Simulation summary

[DFT-PBEsol] GaIn6P6Sn in No. 146, long dopant–dopant distance: pairwise interaction energy ΔE_int (positive = repulsive) = -0.348 eV
[DFT-HSE06] Al9Ga12Ge2P19 in No. 1, small pair separation (remark: doubtful: it includes the strain energy of another functional's geometry): pairwise interaction energy ΔE_int (positive = repulsive) = -0.660 eV
[DFT-r2SCAN] AgRh8W3 in No. 1, long dopant–dopant distance: pairwise interaction energy ΔE_int (positive = repulsive) = 0.017 eV
[DFT-PBEsol] CdMg2Se8Zn5 in No. 1, small pair separation: pairwise interaction energy ΔE_int (positive = repulsive) = -0.055 eV
[DFT-HSE06] ordered Ge1.5Si15.5Ga in No. 42, intermediate defect pair (remark: doubtful: it includes the strain energy of another functional's geometry): pairwise interaction energy ΔE_int (positive = repulsive) = -0.128 eV